DFT results

UIr2Si2 [P4/nmm] by DFT-LDA (remark: not the ground state) => net moment 0.87 μB/formula unit
rhombohedral TiF₃ by DFT-LDA (remark: in its own antiferromagnetic order) => net moment 0.00 μB/formula unit
FePd₁₂Bi₃ [P4/mmm, tetragonal] by r2SCAN meta-GGA => net moment 4.13 μB/formula unit
Sn₃S₄ [Pm3̄m, cubic] by r2SCAN+rVV10 => net moment 0.00 μB/formula unit
NASICON Ti₂(PO₄)₃ by r2SCAN meta-GGA => net moment 1.00 μB/formula unit
Na₂Ba₄Sn₇Sb₂O₂₄ [P1̄, triclinic] by r2SCAN meta-GGA => net moment 0.00 μB/formula unit
LiTh₂Co₃ [P6₃/mmc, hexagonal] by r2SCAN meta-GGA => net moment 0.00 μB/formula unit
RuSi2O7 [I4/m] by r2SCAN+rVV10 => net moment 0.00 μB/formula unit
Cu₂MnSn [Cmcm, orthorhombic] by SCAN (remark: another spin order may be lower) => net moment 4.02 μB/formula unit
Zr₃TiZn₄ [P4/mmm, tetragonal] by r2SCAN meta-GGA (remark: the magnetic order is undecided) => net moment 0.00 μB/formula unit
Li₂MnF₆ [P3̄m1, trigonal] by r2SCAN meta-GGA => net moment 3.00 μB/formula unit
Ir3Ge7-type Mo₃Sb₇ by r2SCAN+D3 => net moment 0.00 μB/formula unit
Mn₃RhPd₂As₃ [Amm2, orthorhombic] by r2SCAN meta-GGA => net moment 12.01 μB/formula unit
VZr₂S₃Se₃ [R3, rhombohedral] by rev-vdW-DF2 (remark: another spin order may be lower) => net moment 1.07 μB/formula unit
Mn2PtNi5 [Pmmm] by GGA-PBEsol (remark: another spin order may be lower) => net moment 9.25 μB/formula unit
MnCo₃PbGa₃ [R3, rhombohedral] by r2SCAN+rVV10 (remark: another spin order may be lower) => net moment 5.54 μB/formula unit
CsRb₂Ni₂F₉ [P6₃/mmc, hexagonal] by r2SCAN meta-GGA (remark: another spin order may be lower) => net moment 2.00 μB/formula unit
MgTiN₂ [Pmmn, orthorhombic] by HSE06 hybrid DFT => net moment 0.00 μB/formula unit
KV₃O₈ [P2₁/m, monoclinic] by PBE+U => net moment 0.00 μB/formula unit
TiCuGaGe [P4/nmm, tetragonal] by r2SCAN+rVV10 => net moment 0.00 μB/formula unit
TaWMo₂ [Fm3̄m, cubic] by GGA-PBE => net moment 0.00 μB/formula unit
Sr₃CaN₂Cl₂ [Cm, monoclinic] by r2SCAN meta-GGA => net moment 0.00 μB/formula unit
Ba₄Zr₃O₁₀ [I4/mmm, tetragonal] by r2SCAN meta-GGA => net moment 0.00 μB/formula unit
LiBH4 [I-42m] by r2SCAN meta-GGA => net moment 0.00 μB/formula unit
CuFeAlO4 [P21] by r2SCAN+U => net moment 0.00 μB/formula unit
EuYbPd2Pb4 [Amm2] by r2SCAN meta-GGA => net moment 0.00 μB/formula unit
Zn2InGaAl2Sn2N8 [Pc] by r2SCAN+rVV10 => net moment 0.00 μB/formula unit
ZrP₂O₇ [Pnnm, orthorhombic] by r2SCAN meta-GGA => net moment 0.00 μB/formula unit
AlVO₂Se₂ [P6̄m2, hexagonal] by PBE+D3(BJ) (remark: doubtful) => net moment 0.45 μB/formula unit
layered LiMoO₂ [R3̄m, rhombohedral] by r2SCAN meta-GGA => net moment 0.00 μB/formula unit
Pb₂PoS [R3̄m, rhombohedral] by r2SCAN+rVV10 => net moment 0.00 μB/formula unit
ZnGeF6 [Fdd2] by HSE06 hybrid DFT => net moment 0.00 μB/formula unit